Computed values

When AlNbO4 [F-43m] is calculated with HSE06, the cell volume V (24 atoms) is 561.4 Å³.